Calculated properties

Task: estimate the HSE06 + spin-orbit coupling result for NbO2 (I41/a).
Answer: undoped Seebeck coefficient with scattering by density of states (900 K) -715 μV/K

Q: What does r2SCAN + spin-orbit coupling give for 6R-calcium disilicide (remark: The undoped crystal's own electrons and holes change the coefficient by 10 μV/K or more up to 10²¹ per cm³ at 300 K, up to 10²¹ at 600 K and up to 10²¹ at 900 K, and the second set's often at heavier doping and lower temperature too. Those values, of which some even have their sign reversed, hang on the overlap, and on giving electrons and holes the same relaxation time. r2SCAN can close a real gap. HSE06 gives these bands no gap)?
A: The undoped Seebeck coefficient with scattering by density of states (300 K) is -11 μV/K, the undoped Seebeck coefficient with scattering by density of states (600 K) is -18 μV/K and the undoped Seebeck coefficient with scattering by density of states (900 K) is -16 μV/K.

Q: What does r2SCAN + spin-orbit coupling give for half-Heusler TiIrSb (F-43m) (remark: The undoped crystal's own electrons and holes change the coefficient by 10 μV/K or more up to 10¹⁹ per cm³ at 900 K, and the second set's often at heavier doping and lower temperature too. Those values hang on the gap, and on giving electrons and holes the same relaxation time. HSE06 gives these bands a gap of 1.59 eV)?
A: The undoped Seebeck coefficient with scattering by density of states (600 K) is -212 μV/K and the undoped Seebeck coefficient with scattering by density of states (900 K) is -80 μV/K.

Task: estimate the HSE06 + spin-orbit coupling result for Cu2ZnSnS4 (I-42m).
Answer: undoped Seebeck coefficient with scattering by density of states (600 K) -958 μV/K and undoped Seebeck coefficient with scattering by density of states (900 K) -631 μV/K

Task: estimate the r2SCAN + spin-orbit coupling result for inverse perovskite SnSr3O (remark: The undoped crystal's own electrons and holes change the coefficient by 10 μV/K or more up to 10¹⁹ per cm³ at 300 K, up to 10¹⁹ at 600 K and up to 10²⁰ at 900 K, and the second set's often at heavier doping and lower temperature too. Those values hang on the gap, and on giving electrons and holes the same relaxation time. r2SCAN usually makes a gap too narrow. HSE06 gives these bands no gap).
Answer: undoped Seebeck coefficient with scattering by density of states (300 K) -3 μV/K, undoped Seebeck coefficient with scattering by density of states (600 K) 26 μV/K and undoped Seebeck coefficient with scattering by density of states (900 K) 29 μV/K

Q: What does HSE06 + spin-orbit coupling give for InLaSe2 (Amm2)?
A: The undoped Seebeck coefficient with scattering by density of states (300 K) is 456 μV/K, the undoped Seebeck coefficient with scattering by density of states (600 K) is 252 μV/K and the undoped Seebeck coefficient with scattering by density of states (900 K) is 175 μV/K.

Task: estimate the r2SCAN + spin-orbit coupling result for Cu2GaAlS4 (I-4).
Answer: undoped Seebeck coefficient with scattering by density of states (900 K) -936 μV/K

Q: What does r2SCAN + spin-orbit coupling give for TaCu2AgSe4 (P-42m)?
A: The undoped Seebeck coefficient with scattering by density of states (900 K) is 288 μV/K.

Task: estimate the r2SCAN + spin-orbit coupling result for BiLuO2 (R-3m) (remark: The undoped crystal's own electrons and holes change the coefficient by 10 μV/K or more up to 10²¹ per cm³ at 300 K, up to 10²¹ at 600 K and up to 10²¹ at 900 K, and the second set's often at heavier doping and lower temperature too. Those values, of which some even have their sign reversed, hang on the overlap, and on giving electrons and holes the same relaxation time. r2SCAN can close a real gap. HSE06 gives these bands no gap).
Answer: undoped Seebeck coefficient with scattering by density of states (300 K) 4 μV/K, undoped Seebeck coefficient with scattering by density of states (600 K) 7 μV/K and undoped Seebeck coefficient with scattering by density of states (900 K) 10 μV/K

Q: What does HSE06 + spin-orbit coupling give for CdBeGe2P4 (I-4)?
A: The undoped Seebeck coefficient with scattering by density of states (900 K) is -161 μV/K.

Task: estimate the r2SCAN + spin-orbit coupling result for HgGeSe (P3m1) (remark: The undoped crystal's own electrons and holes change the coefficient by 10 μV/K or more up to 10¹⁹ per cm³ at 300 K, up to 10²⁰ at 600 K and up to 10²⁰ at 900 K, and the second set's often at heavier doping and lower temperature too. Those values, of which some even have their sign reversed, hang on the gap, and on giving electrons and holes the same relaxation time. r2SCAN usually makes a gap too narrow. HSE06 gives these bands a gap of 0.20 eV).
Answer: undoped Seebeck coefficient with scattering by density of states (300 K) -47 μV/K, undoped Seebeck coefficient with scattering by density of states (600 K) -44 μV/K and undoped Seebeck coefficient with scattering by density of states (900 K) -38 μV/K

Q: What does r2SCAN + spin-orbit coupling give for ZrPtBa2O6 (Fm-3m)?
A: The undoped Seebeck coefficient with scattering by density of states (900 K) is -1051 μV/K.

Task: estimate the r2SCAN + spin-orbit coupling result for Bi2Se2S (R3m) (remark: The undoped crystal's own electrons and holes change the coefficient by 10 μV/K or more up to 10¹⁸ per cm³ at 300 K, up to 10¹⁹ at 600 K and up to 10²⁰ at 900 K, and the second set's often at heavier doping and lower temperature too. Those values, of which some even have their sign reversed, hang on the gap, and on giving electrons and holes the same relaxation time. r2SCAN usually makes a gap too narrow. HSE06 gives these bands a gap of 0.38 eV).
Answer: undoped Seebeck coefficient with scattering by density of states (300 K) -356 μV/K, undoped Seebeck coefficient with scattering by density of states (600 K) -218 μV/K and undoped Seebeck coefficient with scattering by density of states (900 K) -153 μV/K

Task: estimate the r2SCAN + spin-orbit coupling result for CdCu2GeSe2S2 (Fmm2) (remark: The undoped crystal's own electrons and holes change the coefficient by 10 μV/K or more up to 10¹⁸ per cm³ at 600 K and up to 10¹⁹ at 900 K, and the second set's often at heavier doping and lower temperature too. Those values, of which some even have their sign reversed, hang on the gap, and on giving electrons and holes the same relaxation time. r2SCAN usually makes a gap too narrow. HSE06 gives these bands a gap of 1.19 eV).
Answer: undoped Seebeck coefficient with scattering by density of states (300 K) -765 μV/K, undoped Seebeck coefficient with scattering by density of states (600 K) -359 μV/K and undoped Seebeck coefficient with scattering by density of states (900 K) -224 μV/K

Task: estimate the HSE06 + spin-orbit coupling result for CdSbP (C2).
Answer: undoped Seebeck coefficient with scattering by density of states (600 K) -281 μV/K and undoped Seebeck coefficient with scattering by density of states (900 K) -246 μV/K

Task: estimate the HSE06 + spin-orbit coupling result for NaLi5Sn4 (R3m).
Answer: undoped Seebeck coefficient with scattering by density of states (300 K) -2 μV/K, undoped Seebeck coefficient with scattering by density of states (600 K) -11 μV/K and undoped Seebeck coefficient with scattering by density of states (900 K) -22 μV/K

Task: estimate the r2SCAN + spin-orbit coupling result for BaGe2P2 (P42mc) (remark: The undoped crystal's own electrons and holes change the coefficient by 10 μV/K or more up to 10¹⁸ per cm³ at 900 K, and the second set's often at heavier doping and lower temperature too. Those values hang on the gap, and on giving electrons and holes the same relaxation time. r2SCAN usually makes a gap too narrow. HSE06 gives these bands a gap of 1.25 eV).
Answer: undoped Seebeck coefficient with scattering by density of states (600 K) 488 μV/K and undoped Seebeck coefficient with scattering by density of states (900 K) 321 μV/K

Q: What does r2SCAN + spin-orbit coupling give for PdBi2CaO6 (R3) (remark: The undoped crystal's own electrons and holes change the coefficient by 10 μV/K or more up to 10¹⁸ per cm³ at 900 K, and the second set's often at heavier doping and lower temperature too. Those values hang on the gap, and on giving electrons and holes the same relaxation time. r2SCAN usually makes a gap too narrow. HSE06 gives these bands a gap of 2.23 eV)?
A: The undoped Seebeck coefficient with scattering by density of states (600 K) is -558 μV/K and the undoped Seebeck coefficient with scattering by density of states (900 K) is -485 μV/K.

Q: What does HSE06 + spin-orbit coupling give for Ge2SeS (R3m)?
A: The undoped Seebeck coefficient with scattering by density of states (600 K) is 175 μV/K and the undoped Seebeck coefficient with scattering by density of states (900 K) is 148 μV/K.

Q: What does r2SCAN + spin-orbit coupling give for In2HgCu2S5 (Cm) (remark: The undoped crystal's own electrons and holes change the coefficient by 10 μV/K or more up to 10¹⁹ per cm³ at 300 K, up to 10²⁰ at 600 K and up to 10²⁰ at 900 K, and the second set's often at heavier doping and lower temperature too. Those values, of which some even have their sign reversed, hang on the gap, and on giving electrons and holes the same relaxation time. r2SCAN can close a real gap)?
A: The undoped Seebeck coefficient with scattering by density of states (300 K) is -45 μV/K, the undoped Seebeck coefficient with scattering by density of states (600 K) is -40 μV/K and the undoped Seebeck coefficient with scattering by density of states (900 K) is -39 μV/K.

Q: What does r2SCAN + spin-orbit coupling give for SnBeAg2Te4 (I-42m) (remark: The undoped crystal's own electrons and holes change the coefficient by 10 μV/K or more up to 10²⁰ per cm³ at 300 K, up to 10²⁰ at 600 K and up to 10²¹ at 900 K, and the second set's often at heavier doping and lower temperature too. Those values, of which some even have their sign reversed, hang on the overlap, and on giving electrons and holes the same relaxation time. r2SCAN can close a real gap)?
A: The undoped Seebeck coefficient with scattering by density of states (300 K) is -35 μV/K, the undoped Seebeck coefficient with scattering by density of states (600 K) is -36 μV/K and the undoped Seebeck coefficient with scattering by density of states (900 K) is -33 μV/K.

Task: estimate the HSE06 + spin-orbit coupling result for Zr2TeS3 (C2/m).
Answer: undoped Seebeck coefficient with scattering by density of states (300 K) 635 μV/K, undoped Seebeck coefficient with scattering by density of states (600 K) 361 μV/K and undoped Seebeck coefficient with scattering by density of states (900 K) 266 μV/K

Q: What does HSE06 + spin-orbit coupling give for YRh3Si2 (P6/mmm)?
A: The undoped Seebeck coefficient with scattering by density of states (300 K) is 16 μV/K, the undoped Seebeck coefficient with scattering by density of states (600 K) is 7 μV/K and the undoped Seebeck coefficient with scattering by density of states (900 K) is -4 μV/K.

Q: What does r2SCAN + spin-orbit coupling give for K5AuP2 (P63/mmc) (remark: The undoped crystal's own electrons and holes change the coefficient by 10 μV/K or more up to 10¹⁸ per cm³ at 600 K and up to 10¹⁹ at 900 K, and the second set's often at heavier doping and lower temperature too. Those values, of which some even have their sign reversed, hang on the gap, and on giving electrons and holes the same relaxation time. r2SCAN usually makes a gap too narrow. HSE06 gives these bands a gap of 1.23 eV)?
A: The undoped Seebeck coefficient with scattering by density of states (600 K) is -696 μV/K and the undoped Seebeck coefficient with scattering by density of states (900 K) is -456 μV/K.